MgLuNO in P4/mmm, tetragonal was studied in TM, where its unit cell volume equals 47.38 Å³ and its number of formula units Z equals 1.
KAgO2 in Pmmm, orthorhombic was studied in HSE06 hybrid DFT, where its unit cell volume equals 64.32 Å³ and its number of atoms in the cell equals 4.
rubidium hydroselenide in P21/m, monoclinic was studied in PET-OMAD-S (machine-learned potential), where its unit cell volume (6 atoms) equals 168.3 Å³.
FePtNi2 in I-4m2, tetragonal was studied in r2SCAN meta-GGA, where its unit cell volume (8 atoms) equals 98.02 Å³ and its volume per atom equals 12.25 Å³.
UTi2 in Fd-3m, cubic was studied in r2SCAN meta-GGA, where its unit cell volume (24 atoms) equals 442.9 Å³.
NaBiO2 in R-3m, rhombohedral was studied in DFT (PBE), where its unit cell volume (hexagonal axes) equals 233.5 Å³, its number of atoms in the cell equals 12 and its volume per atom equals 19.46 Å³.
Ba2Ir2Al7Cd in P2/m was studied in r2SCAN meta-GGA, where its unit cell volume equals 268.6 Å³ and its number of formula units Z equals 1.
Within r2SCAN meta-GGA, indium orthoarsenate in I41/a, tetragonal is found to have a unit cell volume (Z = 4) of 261.2 Å³.
TaIr4Si in P21/m, monoclinic was studied in r2SCAN meta-GGA, where its unit cell volume (24 atoms) equals 349.4 Å³.
YGa2Ge in P4/mmm, tetragonal was studied in r2SCAN meta-GGA, where its unit cell volume (Z = 1) equals 77.72 Å³ and its volume per atom equals 19.43 Å³.
TlPb6Bi3 in R-3m, rhombohedral was studied in r2SCAN+rVV10, where its unit cell volume (hexagonal axes, 30 atoms) equals 918.6 Å³.
Within r2SCAN meta-GGA, Y6AuZn2 in Immm, orthorhombic is found to have a unit cell volume of 947.9 Å³ and a number of atoms in the cell of 36.
Within r2SCAN meta-GGA, TaNi6Al in P-6m2, hexagonal is found to have a unit cell volume (8 atoms) of 91.84 Å³.
IrRu3 in Pmmm, orthorhombic was studied in r2SCAN+SOC, where its unit cell volume (4 atoms) equals 54.81 Å³ and its volume per atom equals 13.70 Å³.
Within HSE06+D3, Cs2Hg3S4 in Ibam, orthorhombic is found to have a unit cell volume of 1017 Å³ and a number of atoms in the cell of 36.
Se in Pm-3m was studied in r2SCAN+rVV10, where its unit cell volume equals 22.00 Å³ and its number of atoms in the cell equals 1.
Within DFT (PBEsol), Y6ScGaN8 in P2/m, monoclinic is found to have a unit cell volume of 213.4 Å³ and a number of formula units Z of 1.
HfTiGe in I4/mmm was studied in HSE06 hybrid DFT, where its unit cell volume equals 211.7 Å³ and its number of atoms in the cell equals 12.
Within r2SCAN meta-GGA, TiGa2Sn2 in Pn-3m, cubic is found to have a unit cell volume (10 atoms) of 230.8 Å³ and a volume per atom of 23.08 Å³.
Zn6Se5Te in P3m1, trigonal was studied in DFT-LDA, where its unit cell volume equals 270.5 Å³ and its number of formula units Z equals 1.
Ti6MgS2 in P-62m was studied in DFT (PBEsol), where its unit cell volume equals 136.3 Å³ and its number of formula units Z equals 1.
Within DFT (PBEsol), MgCd3S2Te2 in R3m, rhombohedral is found to have a unit cell volume (hexagonal axes) of 693.0 Å³ and a number of formula units Z of 3.
Within r2SCAN meta-GGA, TlAgF4 in P21/c, monoclinic is found to have a unit cell volume (Z = 2) of 182.3 Å³.
Within r2SCAN meta-GGA, Zn2Sn2S3Se in R3m, rhombohedral (remark: doubtful: it relaxed to a cell whose proportions differ from the given one's by over 8%) is found to have a unit cell volume (hexagonal axes) of 645.3 Å³, a number of formula units Z of 3 and a volume per atom of 26.89 Å³.